compound, symmetry, theory, density [g/cm^3], decomposition energy (negative if stable) [meV atom⁻¹], crystal binding energy relative to isolated atoms [eV/atom]
Ba2Cu3VS6, C2/c, r2SCAN+rVV10, 4.58, 8, 4.63